Task: estimate the r²SCAN+rVV10 result for trigonal SiO2(01-11) grown on K2PdCl4(001).
Answer: shortest distance across 2.54 Å

Task: estimate the r²SCAN+rVV10 result for TiAl(110) grown on PbZrO3(100).
Answer: shortest distance across 1.88 Å and interface dipole 0.57 eV